Simulation summary

r2SCAN+rVV10 run on ZrTl₂CsBr₈ (P2/m, no. 10) finished: field gradient Vzz (Cs) = 1.83 ×10²¹ V/m², field gradient's asymmetry (Cs) = 0.86, quadrupole coupling size (Cs) = 0.152 MHz, highest NQR line (Cs) = 0.030 MHz, field gradient Vzz (Tl) = -9.19 ×10²¹ V/m², field gradient's asymmetry (Tl) = 0.52
r²SCAN run on Pt₂SrS₄ (P2₁/m, no. 11) finished: field gradient Vzz (Sr) = -3.85 ×10²¹ V/m², field gradient's asymmetry (Sr) = 0.27, quadrupole coupling size (Sr) = 28.4 MHz, highest NQR line (Sr) = 4.70 MHz
r2SCAN+rVV10 run on YbBaPBr (R3m, no. 160) finished: field gradient Vzz (Br) = -2.16 ×10²¹ V/m², field gradient's asymmetry (Br) = 0.00, quadrupole coupling size (Br) = 16.1 MHz, highest NQR line (Br) = 8.07 MHz
r²SCAN run on Ga₂PdRhSr (P4/nmm, no. 129) finished: field gradient Vzz (Sr) = 0.74 ×10²¹ V/m², field gradient's asymmetry (Sr) = 0.00, quadrupole coupling size (Sr) = 5.43 MHz, highest NQR line (Sr) = 0.906 MHz, field gradient Vzz (Rh) = -3.46 ×10²¹ V/m², field gradient's asymmetry (Rh) = 0.00
r²SCAN run on SnBaO₃ (Pnma, no. 62) finished: field gradient Vzz (Ba) = -7.10 ×10²¹ V/m², field gradient's asymmetry (Ba) = 0.92, quadrupole coupling size (Ba) = 40.5 MHz, highest NQR line (Ba) = 23.0 MHz, field gradient Vzz (Sn) = -21.9 ×10²¹ V/m², field gradient's asymmetry (Sn) = 0.56
r²SCAN run on pyrochlore Sn₂Nd₂O₇ finished: field gradient Vzz (Sn) = 6.83 ×10²¹ V/m², field gradient's asymmetry (Sn) = 0.00
r2SCAN+rVV10 run on C₁₃H₉BCl₃N (P1̄, no. 2) finished: field gradient Vzz (B) = -0.34 ×10²¹ V/m², field gradient's asymmetry (B) = 0.26, quadrupole coupling size (B) = 0.333 MHz, highest NQR line (B) = 0.169 MHz, field gradient Vzz (N) = -4.15 ×10²¹ V/m², field gradient's asymmetry (N) = 0.78
r²SCAN run on Rh₆Fe₃Cr (P2₁/m, no. 11) finished: field gradient Vzz (Cr) = -0.47 ×10²¹ V/m², field gradient's asymmetry (Cr) = 0.56, quadrupole coupling size (Cr) = 1.72 MHz, highest NQR line (Cr) = 0.904 MHz
r2SCAN+U run on VZnTlF₆ (Imma, no. 74) finished: field gradient Vzz (Tl) = -7.39 ×10²¹ V/m², field gradient's asymmetry (Tl) = 0.20, field gradient Vzz (Zn) = -3.18 ×10²¹ V/m², field gradient's asymmetry (Zn) = 0.56, quadrupole coupling size (Zn) = 9.39 MHz, highest NQR line (Zn) = 2.67 MHz
r2SCAN+U+rVV10 run on Ni(UO₂)₂(AsO₄)₂·12H₂O (P1̄, no. 2) finished: field gradient Vzz (Ni) = 1.55 ×10²¹ V/m², field gradient's asymmetry (Ni) = 0.79, quadrupole coupling size (Ni) = 6.07 MHz, highest NQR line (Ni) = 3.34 MHz, field gradient Vzz (As) = 0.80 ×10²¹ V/m², field gradient's asymmetry (As) = 0.41
r²SCAN run on In₃Sb₅O₁₂ (I4̄3m, no. 217) finished: field gradient Vzz (In) = -11.6 ×10²¹ V/m², field gradient's asymmetry (In) = 0.00, quadrupole coupling size (In) = 216 MHz, highest NQR line (In) = 36.1 MHz
r2SCAN+rVV10 run on BiAgRbBr₆ (C2, no. 5) finished: field gradient Vzz (Rb) = -0.62 ×10²¹ V/m², field gradient's asymmetry (Rb) = 0.57, quadrupole coupling size (Rb) = 1.99 MHz, highest NQR line (Rb) = 1.05 MHz, field gradient Vzz (Ag) = -5.48 ×10²¹ V/m², field gradient's asymmetry (Ag) = 0.06
r²SCAN run on Bi₄Ag₃O₁₂ (Im3̄, no. 204) finished: field gradient Vzz (O) = -13.8 ×10²¹ V/m², field gradient's asymmetry (O) = 0.03, quadrupole coupling size (O) = 8.55 MHz, highest NQR line (O) = 2.56 MHz
r²SCAN run on HfNi4Au (F-43m) finished: field gradient Vzz (Hf) = 0.00 ×10²¹ V/m², field gradient Vzz (Ni) = -1.14 ×10²¹ V/m², field gradient's asymmetry (Ni) = 0.00, quadrupole coupling size (Ni) = 4.47 MHz, highest NQR line (Ni) = 2.23 MHz, field gradient Vzz (Au) = 0.00 ×10²¹ V/m²
r²SCAN run on HfTi4N6 (Cmcm) finished: field gradient Vzz (Hf) = 36.6 ×10²¹ V/m², field gradient's asymmetry (Hf) = 0.87, quadrupole coupling size (Hf) = 2979 MHz, highest NQR line (Hf) = 587 MHz
r2SCAN+U run on MnSO4·H2O (C2/c) finished: field gradient Vzz (Mn) = 3.19 ×10²¹ V/m², field gradient's asymmetry (Mn) = 0.15, quadrupole coupling size (Mn) = 25.5 MHz, highest NQR line (Mn) = 7.60 MHz, field gradient Vzz (H) = 3.22 ×10²¹ V/m², field gradient's asymmetry (H) = 0.08
r²SCAN run on NpPaAc₂N₆ (P2₁/c, no. 14) finished: field gradient Vzz (Ac) = -19.9 ×10²¹ V/m², field gradient's asymmetry (Ac) = 0.05
r²SCAN run on MoMnSr₂N₄ (Pmmn, no. 59) finished: field gradient Vzz (Sr) = 9.13 ×10²¹ V/m², field gradient's asymmetry (Sr) = 0.72, quadrupole coupling size (Sr) = 67.4 MHz, highest NQR line (Sr) = 10.7 MHz, field gradient Vzz (Mn) = -3.37 ×10²¹ V/m², field gradient's asymmetry (Mn) = 0.46
r²SCAN run on Zn₄Ag₂Pd (P2/m, no. 10) finished: field gradient Vzz (Pd) = -3.14 ×10²¹ V/m², field gradient's asymmetry (Pd) = 0.69, quadrupole coupling size (Pd) = 50.1 MHz, highest NQR line (Pd) = 14.0 MHz, field gradient Vzz (Ag) = 5.18 ×10²¹ V/m², field gradient's asymmetry (Ag) = 0.91
r²SCAN run on Ca2Pd3AuSi4 (P-4m2) finished: field gradient Vzz (Ca) = -0.25 ×10²¹ V/m², field gradient's asymmetry (Ca) = 0.85, quadrupole coupling size (Ca) = 0.242 MHz, highest NQR line (Ca) = 0.048 MHz
r2SCAN+U run on KWF5 (C2/c) finished: field gradient Vzz (K) = -0.89 ×10²¹ V/m², field gradient's asymmetry (K) = 0.58, quadrupole coupling size (K) = 1.30 MHz, highest NQR line (K) = 0.684 MHz, field gradient Vzz (W) = -8.81 ×10²¹ V/m², field gradient's asymmetry (W) = 0.22
r²SCAN run on AlIr₅ (Cmmm, no. 65) finished: field gradient Vzz (Al) = 0.28 ×10²¹ V/m², field gradient's asymmetry (Al) = 0.17, quadrupole coupling size (Al) = 0.989 MHz, highest NQR line (Al) = 0.295 MHz
r2SCAN+rVV10 run on Cs3RbMg2Cl8 (P-3m1) finished: field gradient Vzz (Rb) = -4.59 ×10²¹ V/m², field gradient's asymmetry (Rb) = 0.00, quadrupole coupling size (Rb) = 14.8 MHz, highest NQR line (Rb) = 7.42 MHz, field gradient Vzz (Mg) = -1.16 ×10²¹ V/m², field gradient's asymmetry (Mg) = 0.00
r2SCAN+rVV10 run on vendidaite (Al₂(SO₄)(OH)₃Cl·6H₂O) finished: field gradient Vzz (Al) = 1.89 ×10²¹ V/m², field gradient's asymmetry (Al) = 0.55, quadrupole coupling size (Al) = 6.71 MHz, highest NQR line (Al) = 1.91 MHz, field gradient Vzz (S) = -0.47 ×10²¹ V/m², field gradient's asymmetry (S) = 0.83
r2SCAN+rVV10 run on SbH₃SO₄F₆ (P1̄, no. 2) finished: field gradient Vzz (Sb) = 1.33 ×10²¹ V/m², field gradient's asymmetry (Sb) = 0.86, quadrupole coupling size (Sb) = 17.4 MHz, highest NQR line (Sb) = 4.72 MHz, field gradient Vzz (S) = -5.23 ×10²¹ V/m², field gradient's asymmetry (S) = 0.39
r²SCAN run on In₂IrY₆ (Amm2, no. 38) finished: field gradient Vzz (In) = 17.2 ×10²¹ V/m², quadrupole coupling size (In) = 320 MHz, highest NQR line (In) = 53.3 MHz
r²SCAN run on AlZnAsSe (R3m, no. 160) finished: field gradient Vzz (Zn) = -3.54 ×10²¹ V/m², field gradient's asymmetry (Zn) = 0.00, quadrupole coupling size (Zn) = 10.5 MHz, highest NQR line (Zn) = 3.14 MHz, field gradient Vzz (Al) = 1.61 ×10²¹ V/m², field gradient's asymmetry (Al) = 0.00
r²SCAN run on Y₂FrF₇ (Cmmm, no. 65) finished: field gradient Vzz (Fr) = -22.7 ×10²¹ V/m², field gradient's asymmetry (Fr) = 0.80, field gradient Vzz (Y) = -3.50 ×10²¹ V/m², field gradient's asymmetry (Y) = 0.84
r2SCAN+rVV10 run on C₁₀H₈CdN₂O₂S₂ (P2₁/c, no. 14) finished: field gradient Vzz (N) = 5.27 ×10²¹ V/m², field gradient's asymmetry (N) = 0.79, quadrupole coupling size (N) = 2.61 MHz, highest NQR line (N) = 2.47 MHz, field gradient Vzz (Cd) = -16.5 ×10²¹ V/m², field gradient's asymmetry (Cd) = 0.40
r²SCAN run on Ca2Pd4Sn3Ge (P-4m2) finished: field gradient Vzz (Ca) = 0.69 ×10²¹ V/m², field gradient's asymmetry (Ca) = 0.32, quadrupole coupling size (Ca) = 0.678 MHz, highest NQR line (Ca) = 0.144 MHz, field gradient Vzz (Ge) = -7.54 ×10²¹ V/m², field gradient's asymmetry (Ge) = 0.00
r²SCAN run on Sc3MgAg (Cmcm) finished: field gradient Vzz (Mg) = -0.54 ×10²¹ V/m², field gradient's asymmetry (Mg) = 0.17, quadrupole coupling size (Mg) = 2.62 MHz, highest NQR line (Mg) = 0.781 MHz, field gradient Vzz (Ag) = 0.23 ×10²¹ V/m², field gradient's asymmetry (Ag) = 0.84
r2SCAN+rVV10 run on SrNaBr₂Cl (Cmcm, no. 63) finished: field gradient Vzz (Na) = -0.62 ×10²¹ V/m², field gradient's asymmetry (Na) = 0.31, quadrupole coupling size (Na) = 1.57 MHz, highest NQR line (Na) = 0.796 MHz, field gradient Vzz (Sr) = -2.10 ×10²¹ V/m², field gradient's asymmetry (Sr) = 0.34